formula & symmetry & functional & calculated SOC-corrected minimum direct gap [eV] \\
\hline
Ca2PaN3 & Immm & r2SCAN & 1.54 \\
ThTe$_{2}$I$_{2}$ & #12 & r2SCAN+rVV10 & 0.94 \\
Rb$_{2}$CaThTe$_{4}$ & #10 & r2SCAN+rVV10 & 1.47 \\
Bi$_{7}$Ta$_{3}$O$_{18}$ & #1 & r2SCAN & 2.78 \\